WZrGe₂ [P6̄m2, #187] by hybrid DFT (HSE06) => mean carrier speed at the Fermi energy 4.927 10⁵ m/s